Calculated properties

CdS0.1875Se0.8125/InAs0.5625P0.1875Sb0.25 on GaSb(110) by HSE06 with spin–orbit coupling -> valence band offset (CdS0.1875Se0.8125 relative to InAs0.5625P0.1875Sb0.25) -1.13 eV, calculated bandgap of CdS0.1875Se0.8125 1.44 eV, calculated bandgap of InAs0.5625P0.1875Sb0.25 0.201 eV
kyanite-type Al2GeO5, germanium antisite on the aluminum site (Ge_Al), 2i site, fractional coordinates 0.04, 0.32, 0.3, growth regime where this defect forms most readily by r2SCAN with HSE06 band edges -> energy of formation for net charge +1 with the electron chemical potential at the VBM -2.85 eV, energy of formation for net charge -1 with the electron chemical potential at the VBM 7.40 eV
PbSbO2Br (Cmcm) by DFT (LDA) -> atomic volume 18.8 Å3/atom
Ca2FeIr3Ga4 (P-4m2) by DFT (r2SCAN) -> distance between the nearest iridium and gallium atoms 2.50 Å, distance between the nearest iron and gallium atoms 2.52 Å, distance between the nearest calcium and iridium atoms 3.10 Å
KSmS2(10-14)/SrS(100) heterointerface by r2SCAN+rVV10 with HSE06 band edges (remark: 4f levels left out) -> valence band offset (KSmS2 relative to SrS) 0.123 eV, conduction band offset (KSmS2 relative to SrS) -0.203 eV
CsPbF3 (R3c) by DFT (r2SCAN) (remark: signs depend on the cell's orientation) -> r51 (ionic) 5.30 pm/V, r22 (ionic) 4.85 pm/V, r13 (ionic) 5.20 pm/V, r33 (ionic) 4.52 pm/V
BaIn(BF4)F2 (P1) by r2SCAN shifted to the HSE06 gap -> direct absorption onset at α = 1 μm⁻¹ 5.07 eV, calculated absorption onset energy minus bandgap 0.55 eV, direct absorption onset at α = 10 μm⁻¹ 5.10 eV, α at 589 nm (direct transitions only) 0.00 per μm, ideal solar conversion efficiency of a 0.5 micron thick PV cell without phonon-assisted absorption 0.0 %
ZrTa2AlC2 (P63/mmc) by PET-OMAD-S (machine-learned potential) -> ΔE_f -0.72 eV atom⁻¹
La6Bi2ON (Fm-3m) by r2SCAN+rVV10 -> CIELAB lightness L* 64, CIELAB a* (+ red, − green) 17, b* -2, C* value in CIELAB color space 17
C5H4Cl2Cu3N3 (P21/m) by r2SCAN+rVV10 -> volumetric mass density 2.97 g/cm3
Ca4Ag3Ga (Pmm2) by DFT (r2SCAN) -> electronic DOS at the Fermi energy 0.65 per eV per atom
tricalcium aluminate (R3) by hybrid DFT (HSE06) -> calculated band gap 5.14 eV
F-43m ZnSe(111)A on P63mc CdBr2(0001) [4H polytype] by r2SCAN+rVV10 with HSE06 band edges -> valence band offset (ZnSe relative to CdBr2) 2.79 eV, conduction band offset (ZnSe relative to CdBr2) 1.24 eV
Y8NTe4Se3 (R-3m) by r2SCAN+rVV10 -> ΔE_f -1.75 eV atom⁻¹
Hf6PtAl2 (P-62m) by DFT (PBEsol) -> density of electronic states g(E) within roughly 0.2 eV on either side of the Fermi level 0.849 states/eV per atom
Ag(111) on a Li2PdO2(011) substrate by r2SCAN+rVV10 with HSE06 band edges (remark: this method failed a lab check: a barrier's change between two metals on one substrate) -> Schottky barrier Φ_n 0.960 eV, Schottky barrier Φ_p 2.29 eV
KPbSb (P63mc) by r2SCAN+rVV10 -> ΔE_f -0.41 eV atom⁻¹
Pt9Zn2Sn (P4/mmm) by DFT (r2SCAN) -> electronic DOS at the Fermi energy 0.73 per eV per atom
ZrTiCSe (P-6m2) by DFT (r2SCAN) -> CIELAB lightness L* 70, CIELAB a* (+ red, − green) 0.00, b* 12, C* value in CIELAB color space 12
BeSnN2 (Pna21) by DFT (r2SCAN) -> high-frequency dielectric constant 6.05, ionic dielectric constant 5.49, index of refraction 2.46, birefringence 0.069, reflectance in the transparent region below the gap 0.178, electronic polarizability 6.55 Å³ per formula unit
Y6PSe5 (C2/m) by DFT (r2SCAN) -> reflectance at 450 nm 10 %, reflectance at 550 nm 34 %, reflectance at 633 nm 59 %, reflectance at 650 nm 62 %
LuPb2(1 0 1) slab (I4/mmm), 7.3 Å thick film by hybrid DFT (HSE06) -> workfunction 3.47 eV
NiZn2Al (P63/mmc) by DFT (r2SCAN) -> ε_2^inter(3 eV) 21, ε_2^inter(5 eV) 9.1
Zn2CdSe3 (Cmc21) by DFT (r2SCAN) -> calculated band gap 1.56 eV